Simulation summary

Compound	Symmetry	System	Method	Remark	Result
C14H16N8O4Pt	P-1, triclinic	-	r2SCAN+rVV10	-	cohesive energy including spin-orbit coupling 4.79 eV per atom
β-Ga2O3 (001) with a barium monogermanide overlayer	-	-	r2SCAN with HSE06 band edges	this method failed its lab check	n-type Schottky barrier height 0.90 eV; p-type Schottky barrier height 3.29 eV
C17H12BrFN2O2	P-1, triclinic	-	r2SCAN+rVV10 shifted to the HSE06 gap	-	index of refraction at 42° to the a-axis for a wavelength of 589 nm 1.72; n(589 nm) at 44° from the b axis 1.90; refractive index (589 nm, 39° from c) 2.29
YbAgBi	P63mc, hexagonal	-	r²SCAN	doubtful: the average over energy may be far from the value at the Fermi level itself, and can even change the other way	N(E) within ~0.2 eV of EF 0.903 states/eV per atom
SrMnTeO6	P312	-	r2SCAN+U	-	Mn–O nearest-neighbor distance 1.91 angstrom; Te–O nearest-neighbor distance 1.93 angstrom; Sr–O nearest-neighbor distance 2.53 angstrom
ScSi2NbO8	I-4	-	DSH+SOC	-	calculated minimum vertical band gap 5.495 eV
Ba6Sr2Ir	Immm, orthorhombic	-	r²SCAN	-	density 3.80 g cm⁻³
Ir5Pd	P4/mmm, tetragonal	-	GGA-PBEsol	-	minimum optical phonon frequency ω_min at the Γ point (imaginary modes negative) 74.22 cm-1
ScV2Ge	Cmcm, orthorhombic	-	r²SCAN	-	density 5.53 g cm⁻³; E_compound − E_competing phases 39 meV/atom; cohesive energy of the solid 4.80 eV per atom; density of states at the Fermi energy 0.68 per eV per atom
ordered BeSn0.5Si0.5As2	I-4, tetragonal	arsenic-on-tin antisite defect (As_Sn)	the study of a defect (r2SCAN, along one configuration coordinate)	-	FWHM of the defect emission band at 300 K 0.19 eV; Huang-Rhys factor of the defect 3.1
Ba2Pd2Bi	Immm, orthorhombic	-	r2SCAN+rVV10	-	(ρλ)_max (worst transport axis) 75.9 ×10⁻¹⁶ Ω m²
LiAsF6·H2O	Imma, orthorhombic	-	r²SCAN	-	effective mass of electrons along the crystallographic c axis 0.95 mₑ; electron effective mass along the b axis 1.0 mₑ; electron effective mass along [100] 1.0 mₑ